r2SCANh run on LiSr3AlSb2Se2 (P2/m) finished: cell volume V (18 atoms) = 525.1 Å³, volume per atom = 29.17 Å³
DFT-r2SCAN run on Mn4Fe8Ge3Si (C2/m) finished: cell volume = 371.2 Å³, number of atoms in the cell = 32
vdW-DF2 run on NbMg5O6 (C2/m) (remark: doubtful: a missing or small moment may come from starting with too little spin, or none) finished: cell volume V = 249.8 Å³, number of formula units Z = 2, volume per atom = 10.41 Å³
DFT-r2SCAN run on In12ZnCa3 (P4/mmm) finished: volume of the unit cell (Z = 1) = 403.2 Å³
rev-vdW-DF2 run on MgO (magnesia) (P4/mmm) finished: unit-cell volume (Z = 1) = 32.12 Å³
r2SCAN+rVV10 run on C21H16NOP (P-1) finished: volume of the unit cell = 807.2 Å³, number of atoms in the cell = 80, volume per atom = 10.09 Å³
DFT-HSE06 run on HgCsCl (P4/nmm) finished: unit cell volume = 341.1 Å³, number of atoms in the cell = 6, volume per atom = 56.85 Å³
DFT-r2SCAN run on BaV2Sb2 (Pm) finished: conventional cell volume (Z = 28) = 3786 Å³, volume per atom = 27.04 Å³
DFT-PBE run on Si2CGe (Cm) finished: cell volume (Z = 4) = 243.0 Å³
vdW-DF2 run on PbZnTi4C2 (P-6m2) finished: unit cell volume (Z = 1) = 127.0 Å³
PET-OMat-S (machine-learned potential) run on BiSn2Ag6Pd3 (P3m1) finished: cell volume V = 229.6 Å³, number of formula units Z = 1
SG4 run on InIr3 (Pm-3m) finished: unit-cell volume = 60.99 Å³, number of formula units Z = 1
MS1 run on Al5Ni3PtRu (P4mm) finished: unit cell volume (Z = 1) = 125.7 Å³
DFT-PBEsol run on Al2GaInSb3As (Cm) finished: unit cell volume = 458.1 Å³, number of formula units Z = 2
DFT-PBEsol run on YAB (yttrium aluminum borate) finished: unit cell volume (hexagonal axes) = 540.0 Å³, number of atoms in the cell = 60
PET-MAD-S 1.6 (machine-learned potential) run on AuHF2 (P4/mmm) finished: cell volume V = 60.75 Å³, number of atoms in the cell = 4, volume per atom = 15.19 Å³